formula & space group & system & functional & remark & result \\
\hline
Ba2GaO3Br & #129 & - & optB88-vdW & - & electron effective mass 0.33 m_e \\
Co6In5Al & Cmmm & - & GGA-PBEsol & - & lowest optical phonon at the zone centre (negative if imaginary) 88.02 cm⁻¹ \\
Mg2ZnSeS2 & #36 & vacant sulfur site & r2SCAN with HSE06 band edges & - & emission width at 300 K (hole capture at charge +1) 0.60 eV \\
ordered Cd0.8Zn0.2O & #160 & - & r²SCAN & - & lattice thermal conductivity in its best direction at 300 K by the Boltzmann equation in r2SCAN 7.21 W/(m K) \\
strontium palladium bismuth antimonide (Sr2Pd4Bi3Sb) & #115 & - & r2SCAN+rVV10 & - & interband ε2 (0.5 eV) 103; interband ε2 (0.75 eV) 48; interband ε2 (1 eV) 29; interband ε2 (1.25 eV) 22; interband ε2 (1.5 eV) 14; interband ε2 (2 eV) 7.4 \\
LiMgAl3H12 & P21/c & - & HSE06 & - & computed least direct gap 6.20 eV; computed band gap with spin-orbit coupling 6.18 eV \\
calcium lead selenide (CaPbSe2) & #123 & at the lattice parameters of SrPbSe2 & r²SCAN & - & lowest optical phonon at the zone centre (negative if imaginary) 20.79 cm⁻¹ \\
β-KSiH3 & #62 & - & r²SCAN & - & bulk modulus 14 GPa \\
Zr(H2PO4)(PO4)·2H2O & P21 & - & r2SCAN+rVV10 and r2SCAN & - & strongest infrared line 3087 cm-1; strongest infrared line's intensity 2293 km/mol; total infrared intensity 21407 km/mol; highest polar longitudinal frequency 3621 cm-1 \\
Fm-3m SrF2(110) on I-42d CdGeAs2(101), fit 2 & - & - & r2SCAN+rVV10 & - & work of separation 0.430 J/m²; shortest distance across 2.22 Å; interface dipole -1.08 eV \\
cesium gadolinium beryllium fluoride (CsGdBeF6) & #11 & - & r²SCAN & - & volume 15.1 Å³/atom \\
Y2FeAu & P4/mmm & -1.5% biaxial strain in the (001) plane & SevenNet-0 (machine-learned potential) & - & energy relative to the unstrained cell 2.223 meV/atom; mean in-plane stress, positive in tension -1.025 GPa \\
copper manganese oxide (CuMnO3) & #2 & T = 600 K & r2SCAN+U & - & lattice thermal conductivity within one 100 nm grain (a) 5.4 W/(m K); lattice thermal conductivity within one 100 nm grain (b) 5.3 W/(m K); lattice thermal conductivity within one 100 nm grain (c) 4.9 W/(m K) \\
YFeAl5 intermetallic & #123 & - & r²SCAN & - & field gradient Vzz (Y) -1.58 ×10²¹ V/m²; field gradient's asymmetry (Y) 0.00; field gradient Vzz (Fe) 1.78 ×10²¹ V/m²; field gradient's asymmetry (Fe) 0.00 \\
Ca2OsBiO6 & R-3 & -3% biaxial strain in the (0001) plane, other dimensions held & HSE12 & doubtful: the result may have an error that comes from the set-up or the analysis & onset of strong absorption (10 per μm) 2.992 eV; reflectance at 589 nm 18.09 %; refractive index at 589 nm 2.480; extinction coefficient at 589 nm 0.000; refractive index at 193 nm 1.971; extinction coefficient at 193 nm 0.939 \\
TaPd12In3 intermetallic & #139 & - & r²SCAN & - & formation energy -0.48 eV/atom \\
C10H10N2S6 & #2 & - & r2SCAN+rVV10 & - & electrons per atom (filled shells, S 3p) 4.0; band centre from the valence band top (filled shells, S 3p) -2.56 eV \\
langasite-type Ca3Al3NbSi2O14 & - & lithium replacing calcium, optimal growth conditions for forming the defect & r2SCAN with HSE06 band edges & - & formation energy with Fermi level at valence band top (charge +2) 1.87 eV; formation energy with Fermi level at valence band top (charge 0) 2.35 eV; formation energy with Fermi level at valence band top (charge -1) 4.18 eV \\
C14H14ClN3O & P-1 & - & r2SCAN+rVV10 & - & electrons per atom (filled shells, C 2p) 2.7; band centre from the valence band top (filled shells, C 2p) -5.23 eV; electrons per atom (filled shells, H 1s) 0.6; band centre from the valence band top (filled shells, H 1s) -5.60 eV; electrons per atom (filled shells, O 2p) 4.7; band centre from the valence band top (filled shells, O 2p) -3.39 eV \\
calcium lead manganese bromide (CaPbMnBr6) & #163 & - & r2SCAN+U+rVV10 shifted to the HSE06 gap & - & refractive index at long wavelengths 2.00; electronic permittivity 4.01; refractive index at 589 nm 2.08; birefringence at long wavelengths 0.017; birefringence at 589 nm 0.017; Abbe number 19 \\
Sc3MoMn8 intermetallic & #1 & - & r²SCAN & - & magnetic moment 0.00 μB/atom \\
Au2SnBi intermetallic & #187 & 50% unlike-species pairs, P-6m2 ordering & PET-OMat-S (machine-learned potential) & - & transverse speed of sound in a polycrystal 0.943 km/s; elastic Debye temperature 108.7 K \\
Eu2Mg(BO3)2 & C2/m & - & r²SCAN & - & mean Bader charge (Eu) 1.60 e; mean Bader charge (Mg) 1.77 e; mean Bader charge (B) 2.39 e; mean Bader charge (O) -1.62 e \\
Ga8Si3GeO4 & C2 & +1.5% biaxial strain in the (100) plane & optPBE-vdW & - & density of states within about 0.4 eV of the Fermi level 0.113 states/eV per atom \\
Zr3V3C5N & P4/mmm & - & MACE-MPA-0 (machine-learned potential) & - & lowest optical phonon at the zone centre (negative if imaginary) -63.23 cm⁻¹ \\
SrAu2SnGe & P4/nmm & - & r²SCAN & - & formation energy -0.55 eV/atom \\
Pb3ZnSe2Te2 & #166 & - & BEEF-vdW & doubtful: it includes the strain energy of another functional's geometry & formation energy -0.38 eV/atom \\
CdSiO3 & P21/c & - & r²SCAN & - & mean Bader charge (Cd) 1.40 e; mean Bader charge (Si) 3.32 e; mean Bader charge (O) -1.57 e \\
Mg2In3Sn intermetallic & #69 & - & r²SCAN & - & wavelength (dip in reflectance) 420 nm; reflectance (dip in reflectance) 73 % \\
Ag10Au2AlSn3 intermetallic & #25 & long dopant–dopant distance & r²SCAN & - & interaction energy of the pair (negative for attraction) 0.146 eV \\
Pt4AgTiCu4 intermetallic & #47 & -4.5% biaxial (100) strain at constant perpendicular cell length & CHGNet 0.3.0 (machine-learned potential) & - & lowest optical phonon at the zone centre (negative if imaginary) 33.95 cm⁻¹ \\
sodium thorium molybdenum oxide (Na4ThMo4O16) & #88 & - & r²SCAN & - & electron density of states mass 3.6 m_e; effective density of conduction states at 300 K 1.7e+20 per cm³; distance to the next conduction band 0.05 eV; hole mass 11 m_e; hole density of states mass 14 m_e; effective density of valence states at 300 K 1.3e+21 per cm³ \\